Within DFT-r2SCAN, V2MoSi in Ama2 is found to have an energy above hull of 0.0 meV/atom, a cohesive energy of 5.43 eV/atom, a states at Fermi level of 0.52 per eV per atom, an unenhanced Sommerfeld coefficient of 4.92 mJ/(mol K²) and a density of 7.02 g/cm³.

Sn6Te3SeS2 in C2/m was studied in r²SCAN+rVV10, where its energy above hull equals 56 meV/atom, its cohesive energy equals 3.44 eV/atom, its states at Fermi level equals 0.007 per eV per atom, its unenhanced Sommerfeld coefficient equals 0.20 mJ/(mol K²), its density equals 6.08 g/cm³ and its formation energy with spin-orbit coupling equals -0.328 eV/atom.

Within r²SCAN+rVV10, AA-stacked graphite (carbon) (C) is found to have an energy above hull of 12 meV/atom, a cohesive energy of 7.70 eV/atom, a states at Fermi level of 0.015 per eV per atom, an unenhanced Sommerfeld coefficient of 0.04 mJ/(mol K²) and a density of 2.15 g/cm³. Experimentally, C (graphite, P63/mmc) has a Sommerfeld coefficient of 0.0138 mJ/(mol K²) (single crystal, natural crystal, measured down to 0.4 K, low-temperature calorimetry). Experimentally, C (phase not stated) has a cohesive energy of 7.39 eV per atom (heat of sublimation) and a density of 3.52 g/cm³ (single crystal, 298 K, listed as crystal).

Within r²SCAN+rVV10, Ca3RbCs4Br12 in Im-3m, No. 229 is found to have an energy above hull of 97 meV/atom, a cohesive energy of 3.43 eV/atom, a states at Fermi level of 0.77 per eV per atom, an unenhanced Sommerfeld coefficient of 36.4 mJ/(mol K²) and a density of 3.59 g/cm³.

Pd12Ca2Si7 in P-3, No. 147 was studied in DFT-r2SCAN, where its energy above hull equals 0.0 meV/atom, its cohesive energy equals 4.86 eV/atom, its states at Fermi level equals 0.33 per eV per atom, its unenhanced Sommerfeld coefficient equals 16.2 mJ/(mol K²) and its density equals 7.86 g/cm³.

Within DFT-r2SCAN, V3Hf2P2 in C2/m, No. 12 is found to have an energy above hull of 84 meV/atom, a cohesive energy of 5.71 eV/atom, a states at Fermi level of 0.43 per eV per atom, an unenhanced Sommerfeld coefficient of 7.14 mJ/(mol K²), a density of 9.02 g/cm³ and a formation energy with spin-orbit coupling of -0.922 eV/atom.

Within DFT-r2SCAN, AgCuYLa in P4mm, No. 99 is found to have an energy above hull of 30 meV/atom, a cohesive energy of 3.93 eV/atom, a states at Fermi level of 0.72 per eV per atom, an unenhanced Sommerfeld coefficient of 6.80 mJ/(mol K²) and a density of 6.91 g/cm³.

Within DFT-r2SCAN, Zn3Zr in P63/mmc, No. 194 is found to have an energy above hull of 0.0 meV/atom, a cohesive energy of 2.85 eV/atom, a states at Fermi level of 0.42 per eV per atom, an unenhanced Sommerfeld coefficient of 4.00 mJ/(mol K²) and a density of 7.45 g/cm³.

In4Ni15Zr in P4/mmm, No. 123 was studied in DFT-r2SCAN, where its energy above hull equals 60 meV/atom, its cohesive energy equals 4.37 eV/atom, its states at Fermi level equals 0.69 per eV per atom, its unenhanced Sommerfeld coefficient equals 32.6 mJ/(mol K²) and its density equals 9.38 g/cm³.

Rh5NpCaP2 in P4/mmm, No. 123 was studied in DFT-r2SCAN, where its energy above hull equals 0.0 meV/atom, its cohesive energy equals 5.45 eV/atom, its states at Fermi level equals 0.41 per eV per atom, its unenhanced Sommerfeld coefficient equals 8.55 mJ/(mol K²), its density equals 9.78 g/cm³ and its formation energy with spin-orbit coupling equals -0.963 eV/atom.

Sn2Pd3Sr in P6/mmm, No. 191 was studied in DFT-r2SCAN, where its energy above hull equals 41 meV/atom, its cohesive energy equals 4.10 eV/atom, its states at Fermi level equals 0.49 per eV per atom, its unenhanced Sommerfeld coefficient equals 6.96 mJ/(mol K²), its density equals 8.27 g/cm³ and its formation energy with spin-orbit coupling equals -0.662 eV/atom.

Within DFT-r2SCAN, ZrInS2 in P-3m1, No. 164 is found to have an energy above hull of 37 meV/atom, a cohesive energy of 4.81 eV/atom, a states at Fermi level of 0.42 per eV per atom, an unenhanced Sommerfeld coefficient of 3.92 mJ/(mol K²) and a density of 4.80 g/cm³.